Calculated properties

DFT-r2SCAN run on Ti2Zn5Si [Pbam, no. 55] finished: energy above the ground-state hull = 0.0 meV per atom, cohesive energy per atom = 3.01 eV atom⁻¹, density of states at the Fermi level = 0.37 per eV per atom, bare Sommerfeld coefficient = 6.96 mJ/(mol K²), D_calc = 6.56 g/cm^3
PBEsol+DMFT run on W2CoAg4Cu [P4/mmm, no. 123] finished: electronic heat capacity coefficient = 20.456 mJ/(mol K²)